[r2SCAN+rVV10] Cs₂Np₂PuTe₆ in C2/m, No. 12: atomization energy per atom = 4.09 eV atom⁻¹, DOS at EF = 0.10 per eV per atom, bare Sommerfeld coefficient = 2.8 mJ/(mol K²), density ρ = 6.15 g cm⁻³, spin-orbit-corrected formation energy per atom = -1.320 eV atom⁻¹
[DFT-r2SCAN] löllingite (FeAs₂): 50 K vibrational entropy = 3.0 J/(mol K), 100 K vibrational entropy = 17.1 J/(mol K), 200 K vibrational entropy = 50.1 J/(mol K), 298 K vibrational entropy = 75.6 J/(mol K), 600 K vibrational entropy = 124.8 J/(mol K), 1000 K vibrational entropy = 162.6 J/(mol K) [experimental value: standard entropy 80.06 J/(mol K) (loellingite, 298 K)]
[DFT-r2SCAN] Sr2Ru2BP2 in C2/m: E_above_hull = 52 meV per atom, atomization energy per atom = 5.04 eV atom⁻¹, DOS at EF = 0.33 per eV per atom, bare Sommerfeld coefficient = 5.39 mJ/(mol K²), density ρ = 5.46 g cm⁻³
[PBEsol, harmonic] ordered Hf₂.₅Zr₀.₅C₂ in C2/m, No. 12: ratio of upper to lower edge frequency of the lowest phonon band gap (PBEsol, 1 if no gap) = 1.83, phonon zero-point energy (ZPE) with the PBEsol functional = 58.4 meV per atom, vibrational entropy at 298 K (PBEsol) = 118.5 J/(mol K)
[DFT-PBEsol] InGaAl₂N₄ in Cm, No. 8: wavenumber of the lowest-lying optical phonon at the Brillouin zone centre (negative if imaginary) = 122.0 1/cm, coefficient of linear expansion at room temperature averaged over the three principal axes = 3.387 10⁻⁶/K, Grüneisen parameter at room temperature = 0.751, constant-pressure heat capacity at room temperature = 138.16 J/(mol K), absolute entropy at 298.15 K = 122.00 J/(mol K)
[r2SCAN+rVV10] CeAg₃Br₂Cl₆ in C2/m, No. 12: E_above_hull = 33 meV per atom, atomization energy per atom = 3.29 eV atom⁻¹, DOS at EF = 0.58 per eV per atom, bare Sommerfeld coefficient = 16.4 mJ/(mol K²), density ρ = 4.49 g cm⁻³
[PBEsol+DMFT] Ni3Cd in I4/mmm: γel = 42.60 mJ/(mol K²)
[DFT-r2SCAN] Cu4MgGa2Al2O4(AsO4)4 in P1: E_above_hull = 73 meV per atom, atomization energy per atom = 4.65 eV atom⁻¹, DOS at EF = 0.29 per eV per atom, bare Sommerfeld coefficient = 22.4 mJ/(mol K²), density ρ = 4.06 g cm⁻³
[DFT-r2SCAN] PbYbCuSe3 in Pnma: E_above_hull = 13 meV per atom, atomization energy per atom = 3.79 eV atom⁻¹, DOS at EF = 0.69 per eV per atom, bare Sommerfeld coefficient = 9.78 mJ/(mol K²), density ρ = 7.78 g cm⁻³, spin-orbit-corrected formation energy per atom = -1.040 eV atom⁻¹ [experimental value: PbYbCuSe3 (orthorhombic): density 8.048 g/cm³ (calculated from X-ray cell)]
[r2SCAN+U] NiSnTeO₆ in P3̄1c, No. 163: 50 K vibrational entropy = 5.4 J/(mol K), 100 K vibrational entropy = 27.9 J/(mol K), 200 K vibrational entropy = 89.1 J/(mol K), 298 K vibrational entropy = 145.8 J/(mol K), 600 K vibrational entropy = 277.2 J/(mol K), 1000 K vibrational entropy = 385.2 J/(mol K)
[DFT-r2SCAN] In₄Sn₅Bi in P4/mmm, No. 123: E_above_hull = 165 meV per atom, atomization energy per atom = 2.67 eV atom⁻¹, DOS at EF = 0.46 per eV per atom, bare Sommerfeld coefficient = 10.8 mJ/(mol K²), density ρ = 7.65 g cm⁻³, spin-orbit-corrected formation energy per atom = 0.150 eV atom⁻¹
[DFT-r2SCAN] Ca₂PdAl₆ in P3̄m1, No. 164: E_above_hull = 90 meV per atom, atomization energy per atom = 3.73 eV atom⁻¹, DOS at EF = 0.39 per eV per atom, bare Sommerfeld coefficient = 8.37 mJ/(mol K²), density ρ = 3.28 g cm⁻³
[DFT-r2SCAN] Pt₃Ga₅Ge in C2/c, No. 15: E_above_hull = 4 meV per atom, atomization energy per atom = 4.48 eV atom⁻¹, DOS at EF = 0.40 per eV per atom, bare Sommerfeld coefficient = 8.55 mJ/(mol K²), density ρ = 10.61 g cm⁻³, spin-orbit-corrected formation energy per atom = -0.568 eV atom⁻¹
[r2SCAN+rVV10] AlTa3Te6 in Pnma: E_above_hull = 7 meV per atom, atomization energy per atom = 4.83 eV atom⁻¹, DOS at EF = 0.49 per eV per atom, bare Sommerfeld coefficient = 11.6 mJ/(mol K²), density ρ = 8.34 g cm⁻³, spin-orbit-corrected formation energy per atom = -0.446 eV atom⁻¹
[r2SCAN, harmonic] ScCo₃SiC in P6/mmm, No. 191: upper-to-lower edge frequency ratio of the lowest phonon band gap (r2SCAN, 1 if no gap) = 1.05, r2SCAN ZPE = 56.4 meV per atom, harmonic vibrational entropy at 298 K from r2SCAN = 126.6 J/(mol K)
[PBEsol+DMFT] FeSi in P2₁/c, No. 14, uniaxial strain ε = +0.8% along [100]: γel = 9.198 mJ/(mol K²) [experimental value: FeSi (cubic, P213): Sommerfeld coefficient 5.1 mJ/(mol K²) (linear term below 0.1 K, from defect-induced carriers)]
[DFT-r2SCAN] VIrGe in F-43m: 50 K vibrational entropy = 6.0 J/(mol K), 100 K vibrational entropy = 24.0 J/(mol K), 200 K vibrational entropy = 60.0 J/(mol K), 298 K vibrational entropy = 86.1 J/(mol K), 600 K vibrational entropy = 136.2 J/(mol K), 1000 K vibrational entropy = 174.0 J/(mol K)
[r2SCAN+rVV10] Cs₂MgCl₄ in Pnma, No. 62: 50 K vibrational entropy = 74.9 J/(mol K), 100 K vibrational entropy = 153.3 J/(mol K), 200 K vibrational entropy = 253.4 J/(mol K), 298 K vibrational entropy = 317.1 J/(mol K), 600 K vibrational entropy = 436.1 J/(mol K), 1000 K vibrational entropy = 524.3 J/(mol K)
[r2SCAN, harmonic] Sr₃HgHf₂Zr₂O₁₂ in P1, No. 1, element: Hg: upper-to-lower edge frequency ratio of the lowest phonon band gap (r2SCAN, 1 if no gap) = 1.17, r2SCAN ZPE = 55.0 meV per atom, harmonic vibrational entropy at 298 K from r2SCAN = 486 J/(mol K), Hg phonon band center from r2SCAN = 68 1/cm, mean force constant of Hg (r2SCAN) = 86 N/m, 1D u_rms(Hg) at 0 K (r2SCAN) = 0.0404 angstrom
[PBEsol+DMFT] Zr₂MoAg in P4/mmm, No. 123: γel = 8.824 mJ/(mol K²)
[DFT-PBEsol] Mg₃P₂ in P3̄m1, No. 164: constant-pressure heat capacity at room temperature = 113.90 J/(mol K), absolute entropy at 298.15 K = 129.40 J/(mol K), directionally averaged long-wavelength refractive index = 3.049 [experimental value: Mg3P2 (Ia-3): standard entropy 77 J/(mol K) (298 K)]
[r2SCAN, harmonic] MgS in I4/mcm, No. 140: upper-to-lower edge frequency ratio of the lowest phonon band gap (r2SCAN, 1 if no gap) = 1, r2SCAN ZPE = 43.1 meV per atom, harmonic vibrational entropy at 298 K from r2SCAN = 51.8 J/(mol K) [experimental value: MgS (Fm-3m): standard entropy 50.33 J/(mol K) (298.15 K)]
[r2SCAN+U] BiMnO(PO₄) in P1̄, No. 2: 50 K vibrational entropy = 15.2 J/(mol K), 100 K vibrational entropy = 48.8 J/(mol K), 200 K vibrational entropy = 112.0 J/(mol K), 298 K vibrational entropy = 164.0 J/(mol K), 600 K vibrational entropy = 277.6 J/(mol K), 1000 K vibrational entropy = 372.8 J/(mol K)
[DFT-r2SCAN] V₉GaGeSi in Pmm2, No. 25: E_above_hull = 19 meV per atom, atomization energy per atom = 4.82 eV atom⁻¹, DOS at EF = 1.13 per eV per atom, bare Sommerfeld coefficient = 31.9 mJ/(mol K²), density ρ = 6.61 g cm⁻³
[PBEsol+DMFT] Ti₆CN₅ in P3̄1m, No. 162: γel = 8.86 mJ/(mol K²)
[DFT-r2SCAN] ZrNiZn2 in Cmcm: E_above_hull = 23 meV per atom, atomization energy per atom = 3.68 eV atom⁻¹, DOS at EF = 0.60 per eV per atom, bare Sommerfeld coefficient = 5.64 mJ/(mol K²), density ρ = 7.75 g cm⁻³
[r2SCAN+rVV10] amorphous In₀.₁₄As₀.₀₅Te₀.₀₉Se₀.₇₂ (remark: a learned potential made the glass): vibrational entropy at 300 K = 5.30 k_B per atom, zero-point vibrational energy = 23.1 meV per atom
[PBEsol+DMFT] HfNb₃O₈ in R3̄m, No. 166, (0001) biaxial strain, ε∥ = +2%, ε⊥ = 0: γel = 50.36 mJ/(mol K²)
[DFT-r2SCAN] YFe₄Ge₂ in P4₂/mnm, No. 136: 50 K vibrational entropy = 18.9 J/(mol K), 100 K vibrational entropy = 68.6 J/(mol K), 200 K vibrational entropy = 158.9 J/(mol K), 298 K vibrational entropy = 221.9 J/(mol K), 600 K vibrational entropy = 339.5 J/(mol K), 1000 K vibrational entropy = 427.7 J/(mol K)
[DFT-r2SCAN] CuAuS₄ in P2/c, No. 13: 50 K vibrational entropy = 19.8 J/(mol K), 100 K vibrational entropy = 59.4 J/(mol K), 200 K vibrational entropy = 128.4 J/(mol K), 298 K vibrational entropy = 179.4 J/(mol K), 600 K vibrational entropy = 277.8 J/(mol K), 1000 K vibrational entropy = 352.8 J/(mol K)
[DFT-PBEsol] Nowotny–Juza LiZnN: wavenumber of the lowest-lying optical phonon at the Brillouin zone centre (negative if imaginary) = 340.4 1/cm, coefficient of linear expansion at room temperature averaged over the three principal axes = 13.52 10⁻⁶/K, Grüneisen parameter at room temperature = 1.550, constant-pressure heat capacity at room temperature = 58.23 J/(mol K), absolute entropy at 298.15 K = 53.82 J/(mol K)
[DFT-r2SCAN] Hf4PSe5 in C2/m: E_above_hull = 36 meV per atom, atomization energy per atom = 5.62 eV atom⁻¹, DOS at EF = 0.28 per eV per atom, bare Sommerfeld coefficient = 6.7 mJ/(mol K²), density ρ = 8.42 g cm⁻³, spin-orbit-corrected formation energy per atom = -1.469 eV atom⁻¹